DFT (PBEsol) gives Sc3In2AlN6 (Amm2) a cell volume (24 atoms) of 270.5 Å³.
DFT (PBEsol) predicts that TaTi5WCo5 (Imm2) has a volume of the unit cell of 320.4 Å³ and a number of atoms in the cell of 24.
DFT (PBEsol) predicts that PuTe (Fm-3m) has a unit-cell volume (Z = 4) of 235.2 Å³.
PET-OMat-S (machine-learned potential) gives InGa4P4Sb (Cm) a unit cell volume of 471.1 Å³, a number of atoms in the cell of 20 and a volume per atom of 23.56 Å³.
r2SCAN+rVV10 gives Sb2Si3S6 (P-1) a conventional cell volume of 1195 Å³ and a number of formula units Z of 4.
DFT (r2SCAN) predicts that MoPt2Si3 (Pmc21) has a volume of the conventional unit cell (12 atoms) of 176.5 Å³.
DFT (PBEsol) gives In2GaSbAs2 (P3m1) a cell volume V (6 atoms) of 170.9 Å³.
rev-vdW-DF2 predicts that Ir2SbAsTe2 (Pm) has a unit cell volume of 136.8 Å³ and a number of formula units Z of 1.